Simulation summary

| Crystal | Symmetry | Theory | Result |
|---|---|---|---|
| alpha-VO(SO4) | P4/n | r2SCAN+U | volume of the unit cell (14 atoms) 154.6 Å³; volume per atom 11.04 Å³ |
| Al4Co | R-3m | SevenNet-0 (machine-learned potential) | volume of the unit cell (hexagonal axes, Z = 3) 224.5 Å³ |
| O2Ti | P42/nmc | BLYP | volume of the unit cell 63.75 Å³; number of atoms in the cell 6 |
| CdF3Rb | Pm-3m | r2SCAN meta-GGA | volume of the unit cell (Z = 1) 85.81 Å³ |
| Ge5Si2Sn5 | Cm | GFN1-xTB (tight binding) | volume of the unit cell (24 atoms) 648.6 Å³ |
| ClRb | R-3m | DFT (PBE) | volume of the unit cell (hexagonal axes, 6 atoms) 194.3 Å³ |
| Ru3Ta4W | I4/mmm | SCAN | volume of the unit cell (Z = 2) 251.6 Å³; volume per atom 15.72 Å³ |
| CaCdC | F-43m | r2SCAN meta-GGA | volume of the unit cell 211.3 Å³; number of atoms in the cell 12 |
| AuNaSe2Sn | P2/c | DFT (PBEsol) | volume of the unit cell 262.6 Å³; number of atoms in the cell 10 |
| Ba2O16Zr7 | R-3 | r2SCAN+rVV10 | volume of the unit cell (hexagonal axes, 75 atoms) 981.8 Å³ |
| AcBa2BiO6 | I4/m | HSE06 hybrid DFT | volume of the unit cell (Z = 2) 350.2 Å³; volume per atom 17.51 Å³ |
| LuOBr | Pmmn | rVV10 | volume of the unit cell 137.6 Å³; number of atoms in the cell 6; volume per atom 22.93 Å³ |